Simulation summary

HSE predicts that MgMnSi4O10 (P4/ncc) has a computed least direct gap of 4.41 eV.